Simulation summary

r2SCAN meta-GGA run on orthorhombic ClHgK (#63) finished: net magnetisation per formula unit = 0.00 Bohr magnetons